Computed values

formula, symmetry, functional, result
Ga2Co5Sm2, R-3m, DFT (r2SCAN), "total magnetization excluding 4f moments 2.48 μB per formula unit; magnetization μ₀M without 4f moments 0.21 T; spin polarization P at EF (%, excl. 4f moments) -32"
PuNdSbI2, P3m1, r2SCAN+rVV10, "total magnetization excluding 4f moments 5.68 μB per formula unit; magnetization μ₀M without 4f moments 0.36 T; spin polarization P at EF (%, excl. 4f moments) 51"
PtHo7I12, R-3, r2SCAN+rVV10, total magnetization excluding 4f moments 0.00 μB per formula unit